InSr3P3 in Pnma, #62 by r2SCAN+rVV10 → conduction-band effective mass along b 0.16 m_0, electron effective mass along a 0.73 m_0, electron m* (∥ c) 2.1 m_0